Calculated properties

Task: estimate the HSE06 result for triclinic C$_{32}$H$_{32}$N$_{6}$O$_{2}$ in P-1, #2.
Answer: computed E$_{g}$^dir 3.56 eV and computed E$_{g}$ (with SOC) 3.55 eV

Task: estimate the HSE06 result for orthorhombic CoCsGaO$_{6}$Ru in C222$_{1}$, #20.
Answer: computed E$_{g}$^dir 2.56 eV

Task: estimate the HSE06 result for monoclinic FOTb in P2$_{1}$/c, #14 (remark: 4f levels left out).
Answer: computed E$_{g}$^dir 6.66 eV

Q: What does HSE06 give for trigonal AgTe$_{2}$Tm in P3m1, #156 (remark: 4f levels left out)?
A: The computed E$_{g}$^dir is 2.50 eV and the computed E$_{g}$ (with SOC) is 1.51 eV.

Q: What does r2SCAN give for tetragonal H$_{8}$HfK$_{2}$Sr in I-4, #82?
A: The computed E$_{g}$^dir is 2.60 eV and the computed E$_{g}$ (with SOC) is 2.59 eV.

Q: What does HSE06 give for LiAsTeO6 in P-31c?
A: The computed E$_{g}$^dir is 4.91 eV and the computed E$_{g}$ (with SOC) is 4.70 eV.

Task: estimate the HSE06 result for Rb3FeO3 in C2/m.
Answer: computed E$_{g}$^dir 3.51 eV

Q: What does HSE06 give for hexagonal CaCs$_{6}$Te$_{4}$ in P6$_{3}$mc, #186?
A: The computed E$_{g}$^dir is 2.75 eV.

Q: What does HSE06 give for orthorhombic F$_{6}$NO$_{2}$Ru in Cmmm, #65?
A: The computed E$_{g}$^dir is 3.85 eV.

Task: estimate the HSE06 result for monoclinic C$_{16}$H$_{32}$N$_{2}$O$_{9}$ in C2, #5.
Answer: computed E$_{g}$^dir 6.69 eV and computed E$_{g}$ (with SOC) 6.63 eV

Task: estimate the GW (G0W0@r²SCAN) result for orthorhombic ordered Mg$_{0.75}$Zn$_{0.25}$O in Cmmm, #65.
Answer: computed E$_{g}$^dir 6.46 eV, renormalisation factor Z at the valence-band maximum 0.80, quasiparticle renormalization factor Z at the CBM 0.85, computed E$_{g}$ (with SOC) 6.41 eV and computed direct gap E$_{g}$,dir with spin-orbit coupling included 6.46 eV

Q: What does HSE06 give for hexagonal Ga$_{12}$O$_{19}$Sr in P6$_{3}$mc, #186?
A: The computed E$_{g}$^dir is 3.98 eV.